DFT results

r2SCAN+rVV10 gives Cs2OsCl5F (I4mm) a valence-band hole effective mass within the ab plane of 2.1 m_e.
r²SCAN gives BaZrGe₂O₇ (C2) a hole eff. mass (12° from [101]) of 1.6 m_e, a hole effective mass along the b axis of 2.8 m_e and a hole eff. mass (11° from [101̄]) of 9.6 m_e.